DFT results

compound; space group; theory; remark; result
Au7P10I; P-31m; HSE06+SOC; -; "undoped Seebeck coefficient at 600 K in the density-of-states scattering model -693 μV K⁻¹; undoped Seebeck coefficient at 900 K in the density-of-states scattering model -474 μV K⁻¹"
C14 HfAl₂; -; HSE06+SOC; -; "undoped Seebeck coefficient at 600 K in the density-of-states scattering model -27 μV K⁻¹; undoped Seebeck coefficient at 900 K in the density-of-states scattering model -32 μV K⁻¹"
SbTeI; C2/m; r2SCAN+SOC; The undoped crystal's own electrons and holes change the coefficient by 10 μV/K or more up to 10¹⁹ per cm³ at 900 K, and the second set's often at heavier doping and lower temperature too. Those values hang on the gap, and on giving electrons and holes the same relaxation time. r2SCAN usually makes a gap too narrow. HSE06 gives these bands a gap of 1.04 eV; "undoped Seebeck coefficient at 600 K in the density-of-states scattering model -676 μV K⁻¹; undoped Seebeck coefficient at 900 K in the density-of-states scattering model -456 μV K⁻¹"
orthorhombic Ba₂MgAs₂; Cmc2₁; r2SCAN+SOC; The undoped crystal's own electrons and holes change the coefficient by 10 μV/K or more up to 10¹⁸ per cm³ at 900 K, and the second set's often at heavier doping and lower temperature too. Those values hang on the gap, and on giving electrons and holes the same relaxation time. r2SCAN usually makes a gap too narrow. HSE06 gives these bands a gap of 1.40 eV; "undoped Seebeck coefficient at 600 K in the density-of-states scattering model -591 μV K⁻¹; undoped Seebeck coefficient at 900 K in the density-of-states scattering model -476 μV K⁻¹"
hexagonal CaAgP; P-62m; r2SCAN+SOC; The undoped crystal's own electrons and holes change the coefficient by 10 μV/K or more up to 10¹⁸ per cm³ at 300 K, up to 10¹⁹ at 600 K and up to 10¹⁹ at 900 K, and the second set's often at heavier doping and lower temperature too. Those values hang on the gap, and on giving electrons and holes the same relaxation time. r2SCAN usually makes a gap too narrow. HSE06 gives these bands a gap of 0.18 eV; "undoped Seebeck coefficient at 300 K in the density-of-states scattering model -57 μV K⁻¹; undoped Seebeck coefficient at 600 K in the density-of-states scattering model -44 μV K⁻¹; undoped Seebeck coefficient at 900 K in the density-of-states scattering model -35 μV K⁻¹"
wurtzite-stannite Cu₂ZnGeS₄; -; HSE06+SOC; -; undoped Seebeck coefficient at 900 K in the density-of-states scattering model -956 μV K⁻¹
orthorhombic BaAu₂GeTe₄; I222; r2SCAN+SOC; The undoped crystal's own electrons and holes change the coefficient by 10 μV/K or more up to 10¹⁹ per cm³ at 300 K, up to 10²⁰ at 600 K and up to 10²⁰ at 900 K, and the second set's often at heavier doping and lower temperature too. Those values hang on the overlap, and on giving electrons and holes the same relaxation time. r2SCAN can close a real gap. HSE06 gives these bands a gap of 0.11 eV; "undoped Seebeck coefficient at 300 K in the density-of-states scattering model -14 μV K⁻¹; undoped Seebeck coefficient at 600 K in the density-of-states scattering model -25 μV K⁻¹; undoped Seebeck coefficient at 900 K in the density-of-states scattering model -22 μV K⁻¹"
triclinic HgC₁₂N₆H₈Br₂; P-1; r2SCAN+SOC; The undoped crystal's own electrons and holes change the coefficient by 10 μV/K or more up to 10¹⁸ per cm³ at 900 K, and the second set's often at heavier doping and lower temperature too. Those values hang on the gap, and on giving electrons and holes the same relaxation time. r2SCAN usually makes a gap too narrow. HSE06 gives these bands a gap of 2.51 eV; undoped Seebeck coefficient at 900 K in the density-of-states scattering model 481 μV K⁻¹
monoclinic Ba₂ZnBiAs; P2₁/m; HSE06+SOC; -; "undoped Seebeck coefficient at 300 K in the density-of-states scattering model 940 μV K⁻¹; undoped Seebeck coefficient at 600 K in the density-of-states scattering model 472 μV K⁻¹; undoped Seebeck coefficient at 900 K in the density-of-states scattering model 314 μV K⁻¹"
MgHgSn2P4; I-4; HSE06+SOC; -; undoped Seebeck coefficient at 900 K in the density-of-states scattering model -722 μV K⁻¹
tetragonal CdAs₂; I4₁22; r2SCAN+SOC; The undoped crystal's own electrons and holes change the coefficient by 10 μV/K or more up to 10¹⁸ per cm³ at 600 K and up to 10¹⁹ at 900 K, and the second set's often at heavier doping and lower temperature too. Those values, of which some even have their sign reversed, hang on the gap, and on giving electrons and holes the same relaxation time. r2SCAN usually makes a gap too narrow. HSE06 gives these bands a gap of 0.93 eV; "undoped Seebeck coefficient at 300 K in the density-of-states scattering model -637 μV K⁻¹; undoped Seebeck coefficient at 600 K in the density-of-states scattering model -506 μV K⁻¹; undoped Seebeck coefficient at 900 K in the density-of-states scattering model -377 μV K⁻¹"
BeZnGe2As4; I-42m; r2SCAN+SOC; The undoped crystal's own electrons and holes change the coefficient by 10 μV/K or more up to 10¹⁹ per cm³ at 300 K, up to 10²⁰ at 600 K and up to 10²⁰ at 900 K, and the second set's often at heavier doping and lower temperature too. Those values, of which some even have their sign reversed, hang on the gap, and on giving electrons and holes the same relaxation time. r2SCAN can close a real gap. HSE06 gives these bands a gap of 0.37 eV; "undoped Seebeck coefficient at 300 K in the density-of-states scattering model -96 μV K⁻¹; undoped Seebeck coefficient at 600 K in the density-of-states scattering model -109 μV K⁻¹; undoped Seebeck coefficient at 900 K in the density-of-states scattering model -101 μV K⁻¹"
monoclinic Zr₂TiNi₃PdAs₄; Pm; r2SCAN+SOC; The undoped crystal's own electrons and holes change the coefficient by 10 μV/K or more up to 10²⁰ per cm³ at 300 K, up to 10²¹ at 600 K and up to 10²¹ at 900 K, and the second set's often at heavier doping and lower temperature too. Those values, of which some even have their sign reversed, hang on the overlap, and on giving electrons and holes the same relaxation time. r2SCAN can close a real gap. HSE06 gives these bands no gap; "undoped Seebeck coefficient at 300 K in the density-of-states scattering model 13 μV K⁻¹; undoped Seebeck coefficient at 600 K in the density-of-states scattering model 24 μV K⁻¹; undoped Seebeck coefficient at 900 K in the density-of-states scattering model 26 μV K⁻¹"
hexagonal LaCuSi; P6₃/mmc; HSE06+SOC; -; "undoped Seebeck coefficient at 600 K in the density-of-states scattering model 41 μV K⁻¹; undoped Seebeck coefficient at 900 K in the density-of-states scattering model 46 μV K⁻¹"
rhombohedral In₂SeS; R3m; r2SCAN+SOC; The undoped crystal's own electrons and holes change the coefficient by 10 μV/K or more up to 10¹⁸ per cm³ at 300 K, up to 10¹⁹ at 600 K and up to 10²⁰ at 900 K, and the second set's often at heavier doping and lower temperature too. Those values, of which some even have their sign reversed, hang on the gap, and on giving electrons and holes the same relaxation time. r2SCAN usually makes a gap too narrow. HSE06 gives these bands a gap of 0.49 eV; "undoped Seebeck coefficient at 300 K in the density-of-states scattering model -196 μV K⁻¹; undoped Seebeck coefficient at 600 K in the density-of-states scattering model -72 μV K⁻¹; undoped Seebeck coefficient at 900 K in the density-of-states scattering model -26 μV K⁻¹"
orthorhombic ZrOsSi; Pnma; r2SCAN+SOC; The undoped crystal's own electrons and holes change the coefficient by 10 μV/K or more up to 10²⁰ per cm³ at 300 K, up to 10²¹ at 600 K and up to 10²¹ at 900 K, and the second set's often at heavier doping and lower temperature too. Those values, of which some even have their sign reversed, hang on the overlap, and on giving electrons and holes the same relaxation time. HSE06 gives these bands a gap of 0.02 eV; "undoped Seebeck coefficient at 300 K in the density-of-states scattering model 12 μV K⁻¹; undoped Seebeck coefficient at 600 K in the density-of-states scattering model -3 μV K⁻¹; undoped Seebeck coefficient at 900 K in the density-of-states scattering model -20 μV K⁻¹"